Simulation summary

With rVV10, we obtain for VNaOCl4 in C2 (lattice fixed to that of NaTaOCl4) a mean nearest-neighbor separation of 2.202 Å and a mean bond length between the V site and its 2 nearest neighbours of 1.941 Å.
Calculations on In2Al2P3As in R3m (+2% uniaxial strain along [0001], other dimensions held) with r2SCAN yield a mean nearest-neighbor separation of 2.463 Å, a minimum first-shell coordination distance d_min of In of 2.531 Å and a longest In–X distance (X = first-shell neighbor) of 2.596 Å.
Calculations on Au4Y2Mg3(0001) surface in P-3m1 (9.5 Å thick) with r2SCAN yield a mean nearest-neighbor separation of 2.831 Å, a separation of the film's two opposite outermost atomic planes of 8.428 Å and a shortest nearest-neighbor distance of 2.790 Å.
With r2SCAN, we obtain for Al3B2As5 in Imm2 (on the lattice of Al3B2P5) a mean nearest-neighbor separation of 2.144 Å and a mean distance between the As site and its first-shell neighbors of 2.179 Å.
With r2SCAN, we obtain for NbW5Ta2 in I4/mmm (on the lattice of NbW5Mo2) a mean nearest-neighbor separation of 2.753 Å and a mean bond length between the Ta site and its 8 nearest neighbours of 2.753 Å.
Calculations on SnGa2Sr3Si in Imm2 (+0.75% [001]/[100] shear strain) with r2SCAN yield a mean nearest-neighbor separation of 2.878 Å, a minimum first-shell coordination distance d_min of Sn of 2.662 Å and a longest Sn–X distance (X = first-shell neighbor) of 2.668 Å.
With PBEsol, we obtain for Cu2Ag2Co in I4/mmm (+2% equibiaxial strain in (001), other strain components zero) a mean nearest-neighbor separation of 2.573 Å, a minimum first-shell coordination distance d_min of Cu of 2.472 Å and a longest Cu–X distance (X = first-shell neighbor) of 3.000 Å.
With r2SCAN, we obtain for Bi2OSe2 in Cmc21 (on the lattice of Bi2OS2) a mean nearest-neighbor separation of 2.476 Å and a mean distance between the Se site and its first-shell neighbors of 3.068 Å.
With PBEsol, we obtain for Sr2AlNbO6 in I4/m (+2.4% uniaxial strain along [110], other dimensions held) a mean nearest-neighbor separation of 2.086 Å, a minimum first-shell coordination distance d_min of Al of 1.904 Å and a longest Al–X distance (X = first-shell neighbor) of 1.971 Å.
With r2SCAN, we obtain for TiTlCsF6 in P312 (lattice fixed to that of CsTlZrF6) a mean nearest-neighbor separation of 2.126 Å and a mean bond length between the Ti site and its 6 nearest neighbours of 1.884 Å.
Calculations on Al2In4NAs5 in Pm (lattice fixed to that of In4Al2NP5) with r2SCAN yield a mean nearest-neighbor separation of 2.334 Å and a mean bond length between the As site and its 4 nearest neighbours of 2.484 Å.
Calculations on InCuCa(10-10) surface in P-62m (12.7 Å thick) with r2SCAN yield a mean nearest-neighbor separation of 2.817 Å, a separation of the film's two opposite outermost atomic planes of 11.50 Å and a shortest nearest-neighbor distance of 2.695 Å.
Calculations on platinum difluoride (PtF2) in P42/mnm (lattice fixed to that of NiF2) with r2SCAN (remark: doubtful: a missing or small moment may come from starting with too little spin, or none) yield a mean nearest-neighbor separation of 1.911 Å and a mean bond length between the Pt site and its 6 nearest neighbours of 2.008 Å.
Calculations on B6As5Sb in Cm (lattice fixed to that of B6P5Sb) with PBEsol yield a mean nearest-neighbor separation of 1.986 Å and a mean bond length between the As site and its 4 nearest neighbours of 1.993 Å.
Calculations on Sc2N(001) surface in I41/amd (11.8 Å thick) with r2SCAN yield a mean nearest-neighbor separation of 2.209 Å, a separation of the film's two opposite outermost atomic planes of 9.847 Å and a shortest nearest-neighbor distance of 2.179 Å.
With PBEsol, we obtain for Al2CoRu2(001) surface in I4/mmm (14.0 Å thick) a mean nearest-neighbor separation of 2.506 Å, a separation of the film's two opposite outermost atomic planes of 12.27 Å and a shortest nearest-neighbor distance of 2.468 Å.
With r2SCAN, we obtain for ZnIrPt2 in Cmmm (lattice fixed to that of Pt2NiZn) a mean nearest-neighbor separation of 2.629 Å and a mean bond length between the Ir site and its 12 nearest neighbours of 2.680 Å.
With PBEsol, we obtain for TaSrP2O8 in C2/m (+2% equibiaxial strain in (001), other strain components zero) a mean nearest-neighbor separation of 1.667 Å, a minimum first-shell coordination distance d_min of P of 1.511 Å and a longest P–X distance (X = first-shell neighbor) of 1.572 Å.
Calculations on Ga2AgLiSe4 in I-42m (lattice fixed to that of LiAgGa2S4) with r2SCAN yield a mean nearest-neighbor separation of 2.358 Å and a mean bond length between the Se site and its 4 nearest neighbours of 2.384 Å.
With PBEsol, we obtain for CuCoTi4 in P4/mmm (lattice fixed to that of Ti4CoAg) a mean nearest-neighbor separation of 2.674 Å and a mean bond length between the Cu site and its 12 nearest neighbours of 2.819 Å.
Calculations on InCsO2 in R-3m (lattice fixed to that of RbInO2) with r2SCAN yield a mean nearest-neighbor separation of 2.379 Å and a mean bond length between the Cs site and its 6 nearest neighbours of 2.880 Å.
With HSE06, we obtain for tetragonal cesium strontium chloride(100) surface (3.9 Å thick) a mean nearest-neighbor separation of 2.913 Å, a separation of the film's two opposite outermost atomic planes of 2.429 Å and a shortest nearest-neighbor distance of 2.738 Å.
With r2SCAN, we obtain for Zn2Au2Pd5(001) surface in C2/m (11.3 Å thick) a mean nearest-neighbor separation of 2.645 Å, a separation of the film's two opposite outermost atomic planes of 9.431 Å and a shortest nearest-neighbor distance of 2.591 Å.
With PBEsol, we obtain for CuNiCr2 in P4/mmm (lattice fixed to that of Cr2PtCu) a mean nearest-neighbor separation of 2.548 Å and a mean bond length between the Ni site and its 12 nearest neighbours of 2.619 Å.